{"compound": "AlInAs2(001) [zincblende (100)]/BaMoO4(001) heterointerface", "method": "r2SCAN+rVV10 with HSE06 band edges", "barrier height for holes going from the film to the substrate [eV]": 4.42, "barrier height for electrons going from the substrate to the film [eV]": 0.289}
{"compound": "I-42d CuBSe2(101) on Cm ScAl3N4(010) [wurtzite (11-20)]", "method": "r2SCAN+rVV10 with HSE06 band edges", "barrier height for holes going from the film to the substrate [eV]": 2.01, "barrier height for electrons going from the substrate to the film [eV]": -0.68}
{"compound": "Sr3Sn2O7(100)/AgCl(100) heterointerface", "method": "r2SCAN+rVV10 with HSE06 band edges", "barrier height for holes going from the film to the substrate [eV]": -1.09, "barrier height for electrons going from the substrate to the film [eV]": 0.69}
{"compound": "AgCd2GaS4(100)/PrCuS2(001) heterointerface", "method": "r2SCAN+rVV10 with HSE06 band edges", "remark": "4f levels left out", "barrier height for holes going from the film to the substrate [eV]": -0.70, "barrier height for electrons going from the substrate to the film [eV]": -0.53}
{"compound": "GaAs(110)/ZnSiAs2(101) heterointerface, coincidence cell 2", "method": "r2SCAN+rVV10 with HSE06 band edges", "barrier height for holes going from the film to the substrate [eV]": -0.322, "barrier height for electrons going from the substrate to the film [eV]": -0.710}
{"compound": "Fddd Ag2SO4(011) on R-3m NaHoS2(10-14)", "method": "r2SCAN+rVV10 with HSE06 band edges", "remark": "4f levels left out", "barrier height for holes going from the film to the substrate [eV]": -0.652, "barrier height for electrons going from the substrate to the film [eV]": -0.600}
{"compound": "cubic CdS(100)/CdGeAs2(100) heterointerface, coincidence cell 3", "method": "r2SCAN+rVV10 with HSE06 band edges", "remark": "not checked against measurements", "barrier height for holes going from the film to the substrate [eV]": -1.78, "barrier height for electrons going from the substrate to the film [eV]": -0.12}
{"compound": "CaWO4(001)/hexagonal CdSe(11-20) heterointerface", "method": "r2SCAN+rVV10 with HSE06 band edges", "barrier height for holes going from the film to the substrate [eV]": -2.81, "barrier height for electrons going from the substrate to the film [eV]": 1.32}
{"compound": "Pm-3m Sr3BiN(110) on Pbcn CaNb2O6(010)", "method": "r2SCAN+rVV10 with HSE06 band edges", "barrier height for holes going from the film to the substrate [eV]": 4.81, "barrier height for electrons going from the substrate to the film [eV]": 0.249}
{"compound": "R3m BaTiO3(11-20) on Pnma CaZrO3(001)", "method": "r2SCAN+rVV10 with HSE06 band edges", "barrier height for holes going from the film to the substrate [eV]": 0.0901, "barrier height for electrons going from the substrate to the film [eV]": -1.88}
{"compound": "Cmcm AgCuS(010) on P41212 SiO2(100)", "method": "r2SCAN+rVV10 with HSE06 band edges", "barrier height for holes going from the film to the substrate [eV]": 3.73, "barrier height for electrons going from the substrate to the film [eV]": -2.70}
{"compound": "BaBiO3(001)/Sc2O2S(0001) heterointerface", "method": "r2SCAN+rVV10 with HSE06 band edges", "barrier height for holes going from the film to the substrate [eV]": 0.220, "barrier height for electrons going from the substrate to the film [eV]": -2.43}
{"compound": "Cmc21 Si2N2O(110) on Pmc21 AlInN2(010) [wurtzite (10-10)]", "method": "r2SCAN+rVV10 with HSE06 band edges", "barrier height for holes going from the film to the substrate [eV]": -1.21, "barrier height for electrons going from the substrate to the film [eV]": 2.93}
{"compound": "TiO2(100) [P4_2/mnm]/tetragonal GeO2(100) heterointerface", "method": "r2SCAN+rVV10 with HSE06 band edges", "barrier height for holes going from the film to the substrate [eV]": 0.219, "barrier height for electrons going from the substrate to the film [eV]": -0.156}
{"compound": "SnSe2(0001)/CaGe2O5(100) heterointerface", "method": "r2SCAN+rVV10 with HSE06 band edges", "barrier height for holes going from the film to the substrate [eV]": 2.19, "barrier height for electrons going from the substrate to the film [eV]": -1.22}
{"compound": "I-42d ZnSnP2(100) on F-43m AlAs(100), fit 2", "method": "r2SCAN+rVV10 with dielectric-dependent hybrid r2SCAN band edges", "remark": "not checked against measurements", "barrier height for holes going from the film to the substrate [eV]": 0.33, "barrier height for electrons going from the substrate to the film [eV]": -0.13}